Simulation summary

Calculations on Ba2SSe (P4/mmm) with PBEsol yield a calculated smallest direct gap of 1.915 eV. Calculations on Sr₂GaSnP (P2₁/m, no. 11) with r2SCAN+rVV10 yield a states at Fermi level with spin-orbit coupling of 0.03 per eV per atom. With PET-OMat-S (machine-learned potential), we obtain for Cd₅HgSe₄Te₂ (P3m1, no. 156) an energy of formation of -0.5 eV per atom. With r2SCAN, we obtain for BaPt₅ (P6/mmm, no. 191) a mean Bader basin volume (Ba) of 22.2 Å³ and a mean Bader basin volume (Pt) of 18.8 Å³. With r2SCAN, we obtain for SrHfO₃ (strontium hafnate) (Pnma, no. 62) a band gap's slope at 300 K (by vibrations at a fixed lattice) of -0.56 meV/K, a band gap's zero point shift (by vibrations at a fixed lattice) of -628 meV and a band gap's shift at 300 K (by vibrations at a fixed lattice) of -719 meV. With r2SCAN, we obtain for CaLa₂Ir₂ (P4/mbm, no. 127) a mean Bader basin volume (Ca) of 17.9 Å³, a mean Bader basin volume (La) of 22.7 Å³ and a mean Bader basin volume (Ir) of 31.3 Å³. Calculations on ZnCd₄S₃Se₂ (R3m, no. 160) with PET-OMAD-S (machine-learned potential) yield a bulk modulus of 58 GPa. Calculations on CsTl₂(CO₃)₂ (P-1, no. 2) with r2SCAN yield a daylight through a 10 nm film of 86 %, a width of hyperbolic range of 0.60 eV and a mean interband ε2 from 800 to 2500 nm of 1.2.